DFT results

According to PBEsol, Br1 I5 Rb2 Si1 (I4mm, no. 107) has a cell volume V of 678.0 Å³ and a number of formula units Z of 2.
At the PBEsol level, Co3RuNi4Si4 (cobalt ruthenium nickel silicide) (P-1, no. 2) shows a cell volume V of 259.9 Å³ and a number of atoms in the cell of 24.
According to r2SCANh, B1 Bi3 Nb12 O36 (Cm, no. 8) has a cell volume V of 1357 Å³ and a number of atoms in the cell of 104.
According to GFN1-xTB (tight binding), SnGe4Si7 (Cm) has a cell volume V of 564.0 Å³ and a number of atoms in the cell of 24.
According to PBE, Nb2MoB8 (niobium molybdenum boride) (C2/m, no. 12) has a cell volume V of 209.0 Å³, a number of atoms in the cell of 22 and a volume per atom of 9.500 Å³.
According to HSE06, intermetallic La4Au2Zn3Ag3 (Fmm2, no. 42) has a cell volume V of 1155 Å³ and a number of formula units Z of 4.
At the r2SCAN+D3(BJ) level, H1 Se2 Ta1 (Cm, no. 8) shows a cell volume V (8 atoms) of 134.7 Å³.
At the PBE level, Ti2WFe9 (R3m) shows a cell volume V (hexagonal axes) of 445.7 Å³ and a number of formula units Z of 3.
According to PBEsol, Lu2Si2O7 (C2/m) has a cell volume V of 276.4 Å³ and a number of formula units Z of 2.
At the r2SCAN level, TaNbIrPt (Pmmm) shows a cell volume V of 63.80 Å³, a number of formula units Z of 1 and a volume per atom of 15.95 Å³.
At the PET-OMat-S (machine-learned potential) level, intermetallic ZrTiPd (P4/nmm, no. 129) (remark: doubtful: it relaxed to a cell whose proportions differ from the given one's by over 8%) shows a cell volume V of 109.1 Å³ and a number of formula units Z of 2.
At the r2SCAN level, Ca3Co4Ga2 (C2/m) shows a cell volume V of 340.0 Å³, a number of formula units Z of 2 and a volume per atom of 18.89 Å³.
According to r2SCAN+rVV10, MgHg3Te4 (magnesium mercury telluride) (P-43m, no. 215) has a cell volume V of 275.1 Å³ and a number of atoms in the cell of 8.
According to PET-OMat-S (machine-learned potential), intermetallic Ta4MoCr (P4/mmm, no. 123) has a cell volume V of 100.1 Å³ and a number of formula units Z of 1.
At the r2SCAN+rVV10 level, As2 La3 O1 (Pnma, no. 62) shows a cell volume V (24 atoms) of 619.7 Å³.
According to r2SCANh, K3CdB5O10 (P21/c) has a cell volume V of 1018 Å³, a number of atoms in the cell of 76 and a volume per atom of 13.40 Å³.